Computed values

Task: estimate the r2SCAN+U result for Magnéli phase V9O17.
Answer: stiffness matrix element C11 351 GPa, stiffness matrix element C12 156 GPa, stiffness matrix element C13 145 GPa, stiffness matrix element C22 393 GPa, stiffness matrix element C23 119 GPa and stiffness matrix element C33 354 GPa

Q: What does r²SCAN give for Hf2ZrZn3 (P4/mmm)?
A: The small-sphere absorption in water over the 400–700 nm range is 13 μm²/μm³ and the small-sphere absorption in water over the 700–1350 nm range is 4.1 μm²/μm³.

Q: What does r2SCAN + spin-orbit coupling give for Ti6Mn5Rh (Immm)?
A: The anisotropy constant K is 0.021 MJ/m³, the anisotropy energy E_ani is 0.0042 meV per magnetic atom and the spin magnetization is 0.23 T.

Q: What does HSE give for NaBaCdAs (P4/nmm)?
A: The computed band-gap energy is 0.00 eV.

Task: estimate the HSE result for the (110) ordered FrBr0.4I0.6 surface (C2/m) (5.1-Å-thick slab).
Answer: CBM depth below vacuum 1.83 eV

Task: estimate the r²SCAN result for Mn4CoPt15 (P4/mmm).
Answer: magnetic moment per atom 1.09 Bohr magnetons per atom

Q: What does HSE give for Sr2ZnFeO6 (Fm-3m)?
A: The maximum magnitude of the atomic-sphere moment μ(Fe) is 2.63 μ_B and the maximum magnitude of the atomic-sphere moment μ(O) is 0.18 μ_B.

Q: What does r²SCAN give for Zr3Cu2Zn (Fd-3m)?
A: The 4d-projected local density of states at the Fermi level per eV per zirconium atom is 1.47, the 3d-projected local density of states at the Fermi level per eV per copper atom is 0.21 and the 3d-projected local density of states at the Fermi level per eV per zinc atom is 0.019.

Q: What does GW (G0W0 from r2SCAN) give for Cs2LiY(BH4)6 (Fm-3)?
A: The computed band-gap energy is 8.20 eV.

Q: What does r²SCAN give for Ca3YPt4 (I4/mmm)?
A: The shear modulus of elasticity is 35.3 GPa, the Young's modulus of elasticity is 92.9 GPa, the negative ratio of transverse to axial strain is 0.32, the density is 9.83 g cm⁻³, the K is 84.6 GPa and the universal anisotropy is 0.02.

Task: estimate the r²SCAN result for Zr2Bi (C2/m).
Answer: bare intraband plasma frequency ħω_p 2.55 eV, lowest principal unscreened plasma frequency 2.09 eV, lowest-energy plasmon 16.29 eV, fraction of incident sunlight absorbed by an opaque specimen 47 %, daylight transmittance of a 10 nm film 20 % and hyperbolic spectral bandwidth Δ(ħω) 0.00 eV

Task: estimate the revPBE result for CaO.
Answer: bulk modulus B0 97 GPa
In the lab, it shows a bulk modulus of 105.9 GPa (rocksalt).